Within r²SCAN, WMo3N4 (P63mc) is found to have a cell volume V of 160.9 Å³ and a number of atoms in the cell of 16.

Within PET-OMAD-S (machine-learned potential), Co3NiSi8 (C2/m) is found to have a cell volume V (24 atoms) of 301.4 Å³.

Within PBEsol, Cd2SnGeP2Sb2 (C2) is found to have a cell volume V of 444.2 Å³ and a number of formula units Z of 2.

Ti2ZnN MAX phase was studied in r²SCAN, where its cell volume V (8 atoms) equals 104.0 Å³.

PbSc2Te4 (Cmcm) was studied in r2SCAN+rVV10, where its cell volume V equals 849.2 Å³ and its number of formula units Z equals 4.

Within PBEsol, MoRu7 (Fmm2) is found to have a cell volume V (32 atoms) of 433.3 Å³ and a volume per atom of 13.54 Å³.

GaSe (P63/mmc) was studied in r²SCAN, where its cell volume V equals 98.75 Å³, its number of atoms in the cell equals 4 and its volume per atom equals 24.69 Å³.

RbK(OH)2 (I4/m) was studied in r²SCAN, where its cell volume V equals 340.6 Å³ and its number of formula units Z equals 4.